DFT results

| Formula | Space group | System | Theory | Remark | Result |
|---|---|---|---|---|---|
| hexagonal Eu6BaH2Si3B6O26 | P6mm | - | r²SCAN | - | me* 32.00 m0 |
| CsH2PO2 | Pnma | electrons | r2SCAN+SOC | - | 900 K Seebeck coefficient when doped to 1e+18 carriers per cubic centimeter -746 uV/K; 900 K Seebeck coefficient when doped to 1e+19 carriers per cubic centimeter -548 uV/K; 900 K Seebeck coefficient when doped to 1e+20 carriers per cubic centimeter -350 uV/K; 900 K Seebeck coefficient when doped to 1e+21 carriers per cubic centimeter -158 uV/K |
| (10-17) rhombohedral LaCaPS surface | R3m | top layer half a plane of S, then Ca, from the bulk band edges | HSE06 | - | VBM depth below vacuum 4.83 eV |
| tetragonal InAuPt2 | I4/mmm | - | r²SCAN | - | incompressibility 188 GPa |
| rhombohedral PdRh2Ru | R-3m | - | r²SCAN | - | optical absorption per unit volume of a small spherical particle in water between 400 and 700 nm 6.9 μm²/μm³; optical absorption per unit volume of a small spherical particle in water between 700 and 1350 nm 1.3 μm²/μm³ |
| glassy 63HfO2-37SiO2 (mol%) | - | - | r2SCAN+rVV10 | a learned potential made the glass | average Born effective charge of Hf 4.78 e; average Born effective charge of O -2.16 e; average Born effective charge of Si 3.53 e |
| (110) orthorhombic Nb8SrO14 surface | Pbam | top layer half a plane of Sr2O2, then Nb, from the bulk band edges | r²SCAN | - | surface electron affinity (EA) 3.54 eV |
| orthorhombic LaKSb | Imm2 | at 6 GPa | r²SCAN | - | lattice parameter a 4.552 Å; b 4.801 Å; length of lattice vector c 17.27 Å; mass density 5.275 g/cc; average nearest-neighbour interatomic distance 3.215 Å; ⟨d⟩ from the Sb site to its 9 NNs 3.335 Å |
| C14 Laves phase Fe2Ta | - | - | r²SCAN | - | mass density 12.00 g/cc; ΔE vs. competing phases -9 meV per atom; crystal binding energy relative to isolated atoms 5.85 eV per atom; density of states at the Fermi level 0.84 per eV per atom |
| monoclinic IrCa4Sb | C2/c | - | r²SCAN | - | shortest Ca–Ir distance 2.89 Å; shortest Ca–Sb distance 3.26 Å |
| hexagonal AlHfNi2 | P63/mmc | - | r²SCAN | - | incompressibility 169 GPa |
| tetragonal Cu2Ca3O4Br2 | I4/mmm | - | r2SCAN+U+rVV10 | - | average Bader volume of Ca 12.0 Å^3; average Bader volume of Cu 10.1 Å^3; average Bader volume of O 12.1 Å^3; average Bader volume of Br 34.2 Å^3 |